Calculated properties

## ZnO/MgₓZn₁₋ₓO (x = 0.25) heterostructure, strained to ZnO (101̄0)
HSE06+SOC results
remark: this method failed a lab check: barrier for holes
hole barrier from ZnO into Mg₀.₂₅Zn₀.₇₅O: 0.236 eV

## β-Al0.25Ga1.75O3/β-AlGaO3 on β-Al0.25Ga1.75O3(001)
a dielectric-dependent hybrid+SOC results
remark: this method failed a lab check: barrier for holes
hole barrier from β-Al₀.₂₅Ga₁.₇₅O₃ into β-AlGaO₃: 0.085 eV